Simulation summary

Within rev-vdW-DF2, Bi6S4Se2Te3 (Cm) is found to have a unit cell volume of 893.1 Å³, a number of formula units Z of 2 and a volume per atom of 29.77 Å³. Within r²SCAN, Li₂ScO₂F (P3̄m1) is found to have a unit cell volume (6 atoms) of 57.60 Å³ and a volume per atom of 9.600 Å³. Within r²SCAN, double perovskite Ba₂ScOsO₆ is found to have a unit cell volume (40 atoms) of 542.8 Å³ and a volume per atom of 13.57 Å³. Within r²SCAN, LiSc₂AuO₂Te₂ (P4̄m2) is found to have a unit cell volume (Z = 1) of 143.2 Å³. the nickel indium tin antimonide Ni₃In₅Sn₃Sb (Amm2) was studied in LDA, where its unit cell volume equals 511.3 Å³, its number of atoms in the cell equals 24 and its volume per atom equals 21.30 Å³. Ta₂W₃ intermetallic (Fmmm) was studied in GGA-PBEsol, where its unit cell volume equals 327.8 Å³ and its number of atoms in the cell equals 20. Within r²SCAN+rVV10, the francium gold plutonium selenide FrAuPuSe₃ (Cmcm) is found to have a unit cell volume (24 atoms) of 726.7 Å³. Mg2InBi (Pmmn) was studied in SOGGA, where its unit cell volume equals 195.5 Å³ and its number of formula units Z equals 2. C₁₅H₁₄N₂O₂S (P1̄) was studied in r²SCAN+rVV10, where its unit cell volume (Z = 2) equals 667.1 Å³ and its volume per atom equals 9.810 Å³. Within r²SCAN, Fe₄Co₃ intermetallic (I4/mmm) is found to have a unit cell volume (14 atoms) of 160.7 Å³. Within GGA-PBEsol, Cu₂Ga₂SeTe₃ (Amm2) (remark: doubtful: it relaxed to a cell whose proportions differ from the given one's by over 8%) is found to have a unit cell volume of 820.8 Å³ and a number of formula units Z of 4. Within GGA-PBEsol, ScZrCu₆ intermetallic (P4/mmm) is found to have a unit cell volume (8 atoms) of 114.2 Å³. V₂Sn intermetallic (I4/mmm) was studied in r²SCAN, where its unit cell volume equals 94.01 Å³ and its number of atoms in the cell equals 6. the yttrium sulfide YS₂ (P2₁/c) was studied in PET-OMat-S (machine-learned potential), where its unit cell volume equals 242.2 Å³, its number of formula units Z equals 4 and its volume per atom equals 20.18 Å³. FePdCo₂ intermetallic (I4/mmm) was studied in GGA-PBEsol, where its unit cell volume equals 94.31 Å³ and its number of formula units Z equals 2. Within GFN1-xTB (tight binding), Pb₅SSe₄ (C2/m) is found to have a unit cell volume of 507.6 Å³ and a number of atoms in the cell of 20.